Calculated properties

[r2SCAN meta-GGA] KSbS2 (C2/c): ΔEf = -0.87 eV per atom
[r2SCAN meta-GGA] Ti2ZnMgO6 (C2/c): ΔEf = -2.85 eV per atom
[r2SCAN meta-GGA] Ir2CaSrN2 (P-4m2): ΔEf = -0.74 eV per atom
[r2SCAN meta-GGA] NpPaTl2O6 (I4/mmm): ΔEf = -2.75 eV per atom
[r2SCAN meta-GGA] FeNi4GaTe2 (R3m): ΔEf = -0.21 eV per atom
[r2SCAN meta-GGA] NiNb2Si2 (Immm): ΔEf = -0.77 eV per atom
[r2SCAN+rVV10] AuBaF (Cmcm): ΔEf = -2.41 eV per atom
[DFT-LDA] Al4InP5 (I-4): ΔEf = -0.56 eV per atom
[r2SCAN+rVV10] ZrBiLaS5 (P21/c), without spin polarization: ΔEf = -1.64 eV per atom
[DFT (PBEsol)] PbNb5Ti2Zr2 (P4/mmm): ΔEf = 0.00 eV per atom
[r2SCAN meta-GGA] GeRu2O5 (I41/amd): ΔEf = -1.17 eV per atom
[r2SCAN meta-GGA] Ru2BaO6 (P-31m): ΔEf = -1.67 eV per atom